Formula & Space group & Case & Method & Remark & Result \\
\hline
Sc2RuNi & P4/mmm & (110) surface, 13.5 Å film & DFT (PBEsol) & - & work function 4.00 eV \\
HgCd5S3Se3 & P3m1 & - & PET-OMat-S+D3(BJ) (machine-learned potential) & - & bulk modulus 53 GPa \\
tetragonal InGaAs2(100) [zincblende (110)] on cubic KMgF3(100) & - & - & r2SCAN+rVV10 & - & work of separation 0.361 J/m²; shortest distance across 2.43 Å; interface dipole 0.566 eV \\
Th2N2Te & I4/mmm & - & DFT (r2SCAN) & - & electronic permittivity 8.49; ionic permittivity 23.5; refractive index 2.91; birefringence 0.217; reflectance below the gap 0.239; electronic polarisability 18.9 Å³ per formula unit \\
spinel ZnFe2O4 & Fd-3m & - & revPBE+D3 & in its own antiferromagnetic order & net moment 0.00 μB per atom \\
La2MnRu2 & Immm & - & r2SCAN with spin–orbit coupling & - & magnetic anisotropy constant 0.68 MJ/m³; magnetic anisotropy energy 0.46 meV per magnetic atom \\
NbV2W2 & R-3m & - & DFT (r2SCAN) & - & mean Bader basin volume (Nb) 14.8 Å³; mean Bader basin volume (V) 11.3 Å³; mean Bader basin volume (W) 19.5 Å³ \\
orthorhombic TiNiSi & Pnma & holes & r2SCAN with spin–orbit coupling & The undoped crystal's own electrons and holes change the coefficient by 10 μV/K or more up to 10²¹ per cm³ at 300 K, up to 10²¹ at 600 K and up to 10²¹ at 900 K, and the second set's often at heavier doping and lower temperature too. Those values, of which some even have their sign reversed, hang on the overlap, and on giving electrons and holes the same relaxation time. HSE06 gives these bands no gap & Seebeck coefficient at 600 K (doping 1e+18 per cm³) -30 μV/K; Seebeck coefficient at 600 K (doping 1e+19 per cm³) -29 μV/K; Seebeck coefficient at 600 K (doping 1e+20 per cm³) -23 μV/K; Seebeck coefficient at 600 K (doping 1e+21 per cm³) 36 μV/K \\